In2Ga2O3(AsO4)2 [P321]
functional: r2SCAN+rVV10
conventional cell volume: 208.1 Å³
number of atoms in the cell: 17
volume per atom: 12.24 Å³

Al₃PtNb₂ [P6₃/mmc, hexagonal]
functional: r²SCAN
conventional cell volume: 187.2 Å³
number of formula units Z: 2
volume per atom: 15.60 Å³

CuK₃Cs₂O₂Te [P-4m2, tetragonal]
functional: PBEsol
conventional cell volume: 287.8 Å³
number of formula units Z: 1

InCuPb₂O₃S [P4/nmm, tetragonal]
functional: PBEsol
conventional cell volume (Z = 2): 255.4 Å³